Computed values

AuTlSb (gold thallium antimonide) (space group No. 33) / vdW-DF2 / formation energy -0.13 eV per atom
cubic BP(110) deposited on monoclinic LuNbO₄(110) / r2SCAN+rVV10 with HSE06 band edges / valence offset (film less substrate) 2.43 eV / conduction offset (film less substrate) -0.820 eV
intermetallic La₂PtIn₈ (space group No. 123) / DFT (r2SCAN) / interband ε2 (3 eV) 9.6 / interband ε2 (5 eV) 7.1
intermetallic Sc₄NiRh₂ (space group No. 166) / DFT (r2SCAN) / plasma frequency 4.09 eV / rms Fermi velocity 4.80 ×10⁵ m/s / resistivity times mean free path 14.5 ×10⁻¹⁶ Ω m² / lowest plasma frequency 4.08 eV / highest plasma frequency 4.09 eV / resistivity times mean free path along best axis 14.4 ×10⁻¹⁶ Ω m²
Rb4U3SnO12 (space group Im-3m) / DFT (r2SCAN) / field gradient Vzz (Sn) 0.00 ×10²¹ V/m²
intermetallic SrLaGa₄ (space group No. 191) / DFT (r2SCAN) / colour CIELAB (L*) 72 / colour CIELAB (a*) 5 / colour CIELAB (b*) -2 / colour CIELAB (C*) 5
Sc₄SiS₂ (space group No. 63) / DFT (r2SCAN) / width of the hyperbolic range of photon energy 0.00 eV / chroma C* 2 / lightness L* 69 / redness a* -2 / yellowness b* -1 / least plasma energy over polarisations 1.97 eV
ScPb3 (space group Pm-3m) / G₀W₀@r2SCAN / lifetime of electrons at 2 eV by G0W0 2.7 fs / inelastic mean free path of electrons at 2 eV by G0W0 1.7 nm / inelastic mean free path of electrons at 5 eV by G0W0 0.9 nm / lifetime of holes at 2 eV by G0W0 7.3 fs / inelastic mean free path of holes at 2 eV by G0W0 7.4 nm
H in an interstitial site at the interface between Ti₅Si₃(0001) and the Si(111) substrate, 1.95×10¹⁴/cm² / hybrid DFT (HSE06) (remark: the contact is strongly strained; an idealized interface; the same calculation in r2SCAN failed its lab check) / segregation energy (from the interior of Si) -1.80 eV / segregation energy (from the interior of Ti5Si3) 0.53 eV / partition energy (inside Ti5Si3 less inside Si) -2.34 eV
CaPt₃P (calcium platinum phosphide) (space group No. 12), neutral missing calcium atom (v_Ca), 30-atom cell, chemical potentials of the pure elements / DFT (r2SCAN) / formation energy 3.99 eV
Ga₂TeS₂ (space group No. 9), antisite sulfur on the gallium sublattice (S_Ga), Wyck. 4a, frac. coords. 0 0.07 0, most defect-favoring growth limit / r2SCAN+rVV10 with HSE06 band edges / formation energy with Fermi level at valence band top (charge -3) 7.80 eV
Mg (space group R-3m) / DFT (r2SCAN) / colour CIELAB (L*) 97 / colour CIELAB (a*) 0.00 / colour CIELAB (b*) 0.00 / colour CIELAB (C*) 0.00